Calculated properties

r²SCAN+rVV10 predicts that ilmenite-type SnZnO3 in R-3 has a cell volume (hexagonal axes, Z = 6) of 339.3 Å³ and a volume per atom of 11.31 Å³.
PET-OMat-S (machine-learned potential) gives monoclinic GeSiO4 in P21 a conventional cell volume (12 atoms) of 185.4 Å³.